Calculated properties

Within DFT-PBEsol, NbPb2LaO6 (P4/mmm) is found to have a unit-cell volume of 162.7 Å³ and a number of atoms in the cell of 10. MnAgO4 (Cmcm) was studied in DFT-r2SCAN, where its cell volume (24 atoms) equals 343.4 Å³.